DFT results

When Ca2PdZn4Ga3 (P-4m2) is calculated with r²SCAN (remark: metallic, and in good metals electrons carry most of the heat), the vl is 4.16 km s⁻¹, the sound velocity vT (shear mode) is 1.97 km s⁻¹, the average sound speed v_avg is 2.21 km s⁻¹, the θD is 248 K and the κL,min is 0.64 W/(m K).